First-principles data

| Compound | Method | Remark | Static dielectric constant |
|---|---|---|---|
| amorphous ZrO₂-SiO₂-TiO₂ (molar ratio 35:33:32) | r2SCAN | a learned potential made the glass | 14.334 |
| amorphous ZnO–SiO₂–SnO₂–In₂O₃ (56.4 mol% ZnO, 21.3 mol% SiO₂, 16 mol% SnO₂, 6.4 mol% In₂O₃) | r2SCAN | a learned potential made the glass | 11.741 |
| amorphous SnO₂-Ga₂O₃-In₂O₃ (molar ratio 70.1:19.5:10.4) | r2SCAN | a learned potential made the glass | 13.950 |
| amorphous SnO₂–Ga₂O₃ (79.5 mol% SnO₂, 20.5 mol% Ga₂O₃) | r2SCAN | a learned potential made the glass | 13.535 |
| amorphous Ge₂₁As₁₄Sb₂₇S₃₈ (at.%) | r2SCAN | a learned potential made the glass | 20.747 |
| amorphous Ge₂₂Te₄₃S₃₅ (at.%) | r2SCAN | a learned potential made the glass | 13.429 |
| amorphous Hf79Al13Zr8 oxynitride with 29% N | r2SCAN | a learned potential made the glass | 22.385 |
| amorphous In₂O₃–ZnO–WO₃ (37.9 mol% In₂O₃, 48.3 mol% ZnO, 13.8 mol% WO₃) | r2SCAN | a learned potential made the glass | 17.013 |
| amorphous Al56Ca44 oxynitride with 14% N | r2SCAN | a learned potential made the glass | 11.257 |
| amorphous SiO₂–B₂O₃–Li₂O (80.2 mol% SiO₂, 16.8 mol% B₂O₃, 3 mol% Li₂O) | r2SCAN | a learned potential made the glass | 4.040 |
| amorphous Ge₂₂As₂₇Te₃₆Se₁₅ (at.%) | r2SCAN | a learned potential made the glass | 17.7 |
| amorphous ZnO-In₂O₃-Ga₂O₃ (molar ratio 74.2:20.8:5) | r2SCAN | a learned potential made the glass | 14.291 |
| amorphous Ta₂O₅–ZrO₂ (90.5 mol% Ta₂O₅, 9.5 mol% ZrO₂) | r2SCAN | a learned potential made the glass | 20.171 |
| amorphous In₂O₃-Al₂O₃-Ga₂O₃ (molar ratio 45:28:27) | r2SCAN | a learned potential made the glass | 11.875 |
| amorphous Si₀.₆₄La₀.₂₈Al₀.₀₈O₁.₀₉N₀.₄₉ | r2SCAN | a learned potential made the glass | 12.856 |
| amorphous Si₀.₅₈Ba₀.₂₁La₀.₂₁O₀.₈₈N₀.₅₄ | r2SCAN | a learned potential made the glass | 13.425 |
| amorphous HfO₂–La₂O₃–Nb₂O₅–ZrO₂ (65.4 mol% HfO₂, 15.4 mol% La₂O₃, 12.8 mol% Nb₂O₅, 6.4 mol% ZrO₂) | r2SCAN | a learned potential made the glass | 19.653 |
| amorphous Sn44Ge26Zn25In5 oxide | r2SCAN | a learned potential made the glass | 12.9 |
| amorphous SiO₂–Al₂O₃–Li₂O (74.2 mol% SiO₂, 20.8 mol% Al₂O₃, 5 mol% Li₂O) | r2SCAN | a learned potential made the glass | 5.142 |
| amorphous Ge32Sb12Se56 | r2SCAN | a learned potential made the glass | 17.6 |